formula & space group & case & functional & remark & result \\
\hline
SrY$_2$O$_4$ (strontium yttrium oxide) & #227 & Cl atom occupying an O lattice site & r²SCAN with HSE06 band edges & further charges may be stable & unpaired electrons (charge +1) 0.00; unpaired electrons (charge 0) 1 \\
Ga2GeO5 & Cmcm & Ge on Ga's site & r²SCAN with HSE06 band edges & further charges may be stable & unpaired electrons (charge +1) 0.00; unpaired electrons (charge 0) 1 \\
Cd$_3$BeS$_4$ & #121 & S-on-Cd antisite defect, site 2a at 0 0 0 & r²SCAN with HSE06 band edges & further charges may be stable & unpaired electrons (charge +3) 1; unpaired electrons (charge +1) 1; unpaired electrons (charge 0) 0.00; unpaired electrons (charge -1) 1; unpaired electrons (charge -2) 0.00 \\
ilmenite-type LiNbO3 & R-3 & O vacancy & r²SCAN with HSE06 band edges & further charges may be stable & unpaired electrons (charge +2) 0.00; unpaired electrons (charge +1) 1; unpaired electrons (charge 0) 0.00; unpaired electrons (charge -1) 1; unpaired electrons (charge -2) 0.00 \\
ferroelectric orthorhombic zirconium dioxide & - & Fe atom occupying a Zr lattice site & r²SCAN with HSE06 band edges & - & unpaired electrons (charge +1) 3; unpaired electrons (charge 0) 4; unpaired electrons (charge -1) 5; unpaired electrons (charge -2) 4; unpaired electrons (charge -3) 3; unpaired electrons (charge -4) 2 \\
SrCuTeF & #129 & vacant F site & r²SCAN with HSE06 band edges & - & unpaired electrons (charge +1) 0.00; unpaired electrons (charge 0) 1; unpaired electrons (charge -1) 0.00 \\
CdZnTe$_2$ & #8 & Te-on-Zn antisite defect, site 2a at 0.75 0 0.42 & r²SCAN+rVV10 with HSE06 band edges & - & unpaired electrons (charge +2) 0.00; unpaired electrons (charge +1) 1; unpaired electrons (charge 0) 0.00; unpaired electrons (charge -1) 1; unpaired electrons (charge -2) 0.00 \\
Sc$_4$In$_2$O$_9$ & #165 & Sn atom occupying an In lattice site & r²SCAN with HSE06 band edges & - & unpaired electrons (charge +1) 0.00; unpaired electrons (charge 0) 1; unpaired electrons (charge -1) 0.00 \\
β-gallium(III) selenide & #9 & F atom occupying a Se lattice site, site 4a at 0.13 0.41 0.36 & r²SCAN with HSE06 band edges & - & unpaired electrons (charge +1) 0.00; unpaired electrons (charge 0) 1; unpaired electrons (charge -1) 0.00 \\
wurtz-stannite Li$_2$CdSiS$_4$ & - & vacant Li site & r²SCAN with HSE06 band edges & further charges may be stable & unpaired electrons (charge +1) 0.00; unpaired electrons (charge 0) 1; unpaired electrons (charge -1) 0.00 \\
Pb2ZrTiO6 & R3m & interstitial W & r²SCAN with HSE06 band edges & further charges may be stable & unpaired electrons (charge +6) 0.00; unpaired electrons (charge +3) 1; unpaired electrons (charge +2) 4; unpaired electrons (charge 0) 2; unpaired electrons (charge -1) 1; unpaired electrons (charge -2) 0.00 \\
Zn$_3$In$_2$Se$_6$ & #146 & Se self-interstitial & r²SCAN+rVV10 with HSE06 band edges & - & unpaired electrons (charge +2) 0.00; unpaired electrons (charge +1) 1; unpaired electrons (charge 0) 0.00 \\
MgSe2O5 & Pbcn & Al on Mg's site & r²SCAN with HSE06 band edges & - & unpaired electrons (charge +1) 0.00; unpaired electrons (charge 0) 1; unpaired electrons (charge -1) 0.00 \\
Cu$_2$CdSiSeS$_3$ & #8 & In atom occupying a Cd lattice site & r²SCAN with HSE06 band edges & - & unpaired electrons (charge +1) 0.00; unpaired electrons (charge 0) 1; unpaired electrons (charge -1) 0.00 \\
HgCd$_3$S$_4$ & #215 & vacant Hg site & r²SCAN+rVV10 with HSE06 band edges & further charges may be stable & unpaired electrons (charge +4) 0.00; unpaired electrons (charge +2) 0.00; unpaired electrons (charge -1) 1; unpaired electrons (charge -2) 0.00 \\
AgAlGe$_2$O$_6$ & #15 & Al-on-Ge antisite defect & r²SCAN with HSE06 band edges & further charges may be stable & unpaired electrons (charge 0) 1; unpaired electrons (charge -1) 0.00 \\